First-principles data

compound, symmetry, functional, result
YVPt2Sn2, Pmn21, r²SCAN, conventional cell volume (12 atoms) 255.5 Å³
TaRu2Si, P4/mmm, r²SCAN, conventional cell volume 56.00 Å³; number of formula units Z 1
Cs2AgCd, Cmcm, r²SCAN, conventional cell volume 873.0 Å³; number of atoms in the cell 16
tricalcium aluminate (Ca3Al2O6), I4/mmm, r²SCAN, conventional cell volume (22 atoms) 252.3 Å³; volume per atom 11.47 Å³